| formula | space group | system | functional | remark | result |
|---|---|---|---|---|---|
| tetragonal Cr1 N2 Ni1 | I$\bar{4}$2d | neutral N vacancy defect (VN), 32-atom supercell | r2SCAN | doubtful | electronic density of states near the Fermi level (within about 0.4 eV) 0.351 states/eV per atom; spin polarisation in the vicinity of the Fermi level 69.24 %; total spin magnetic moment of the cell 1.019 μB; largest local magnetic moment (spin contribution) 1.903 μB |
| rhombohedral Co1 Ir1 La6 Pt2 | R3 | - | HSE12s | - | electronic density of states near the Fermi level (within about 0.4 eV) 0.660 states/eV per atom |
| trigonal In4 Sn1 Te7 | P$\bar{3}$m1 | lattice parameters set to SnSb$_{4}$Te$_{7}$ values | rVV10 | - | electronic density of states near the Fermi level (within about 0.4 eV) 0.422 states/eV per atom |
| Ta5Ag | P2/m | - | HSEsol | - | electronic density of states near the Fermi level (within about 0.4 eV) 0.782 states/eV per atom |